Simulation summary

[r2SCAN+rVV10] CsRbTlAsTe3 (P213), (211) surface (remark: may be polar): E_surf = 0.34 J/m²
[DFT-r2SCAN] HfCuGe2 (P4/nmm, No. 129), (102) surface: E_surf = 1.50 J/m²
[r2SCAN+rVV10] BiCu3S3 (P2_12_12_1, No. 19), (111) surface (remark: perhaps lowered by a distortion): E_surf = 0.59 J/m²
[r2SCAN+rVV10] LiCa7Lu2BiS4F16 (I4mm, No. 107), (001) surface: E_surf = 0.26 J/m²
[DFT-PBEsol] Y3Rh4Hg (R-3m, No. 166), (01-15) surface: E_surf = 1.58 J/m²
[DFT-r2SCAN] scheelite LuNbO4, (101) surface, O-terminated, with Lu beneath: E_surf = 1.25 J/m²
[DFT-HSE06] Y2PdGa (P4/mmm), (110) surface, 4.9 Å film (remark: doubtful: it includes the strain energy of another functional's geometry): E_surf = 1.12 J/m²
[DFT-r2SCAN] Ba12PtAu6 (R-3), (0001) surface: E_surf = 0.31 J/m²
[DFT-HSE06] GaAlAsSb (Pmm2), (010) surface, 10.5 Å film: E_surf = 0.63 J/m²
[DFT-PBEsol] Sn4As3Se (I4/mmm, No. 139), (105) surface: E_surf = 0.48 J/m²
[DFT-r2SCAN] ScFe3B2 (P6/mmm), (11-21) surface: E_surf = 2.40 J/m²
[DFT-r2SCAN] Pd2Cu (Immm, No. 71), (051) surface: E_surf = 1.65 J/m²
[DFT-r2SCAN] HfWO4 (Cmmm, No. 65), (130) surface: E_surf = 1.42 J/m²
[DFT-PBEsol] Cs2CuAuBr6 (I4/mmm, No. 139), (100) surface, film 7.5 angstroms in thickness: E_surf = 0.12 J/m²
[r2SCAN+rVV10] ZnSiBi2 (I-42d), (102) surface: E_surf = 0.60 J/m²
[DFT-r2SCAN] FeCo (Fd-3m, No. 227), (110) surface, FeCo-terminated, with FeCo beneath: E_surf = 2.55 J/m²
[DFT-HSE06] Cd4S3Te (Cm, No. 8), (010) surface, film 8.5 angstroms in thickness: E_surf = 0.25 J/m²
[DFT-PBEsol] Rh2Ni (P-3m1), (10-10) surface, 4.6 Å film: E_surf = 2.66 J/m²
[DFT-r2SCAN] Ba2CaMgAl2F14 (C2/c, No. 15), (310) surface, terminated by a half layer of F, with 3 F, a half layer of F and 2 F beneath: E_surf = 0.48 J/m²
[DFT-PBEsol] Li6Al2Si (P-3m1, No. 164), (01-11) surface: E_surf = 0.86 J/m²
[r2SCAN+rVV10] sulvanite Cu3VS4, (211) surface (remark: may be polar): E_surf = 0.88 J/m²
[DFT-r2SCAN] Cu2CdSiTe2S2 (C2, No. 5), (100) surface (remark: may be polar): E_surf = 0.77 J/m²
[HSE12s] Mg6Y2Zr (P6/mmm, No. 191), (11-20) surface, film 8.9 angstroms in thickness (remark: doubtful: it includes the strain energy of another functional's geometry): E_surf = 0.98 J/m²
[DFT-r2SCAN] Sr3Hg2 (P4/mbm, No. 127), (310) surface, Hg-terminated, with Sr beneath: E_surf = 0.49 J/m²
[SevenNet-0 (machine-learned potential)] NbW (Cmmm, No. 65), (010) surface, film 4.5 angstroms in thickness: E_surf = 2.98 J/m²
[DFT-r2SCAN] Zn2Sn2As3N (C2), (100) surface: E_surf = 0.69 J/m²
[r2SCAN+U] MgMo2O4 (Fd-3m, No. 227), (111) surface: E_surf = 1.84 J/m²
[vdW-DF] Co4ZnAl5 (P4/mmm, No. 123), (110) surface, film 6.0 angstroms in thickness (remark: doubtful: it includes the strain energy of another functional's geometry): E_surf = 1.62 J/m²
[r2SCAN+rVV10] AgInSeS (Cc, No. 9), (010) surface, InSeS-terminated, with Ag beneath: E_surf = 0.52 J/m²
[DFT-r2SCAN] Li2CdGe3 (P3m1, No. 156), (01-12) surface: E_surf = 0.52 J/m²
[DFT-r2SCAN] Sc2GaP (Cmcm, No. 63), (111) surface: E_surf = 1.02 J/m²
[DFT-r2SCAN] NiCu8Ge3 (P6_3, No. 173), (20-21) surface, spin polarization neglected: E_surf = 1.28 J/m²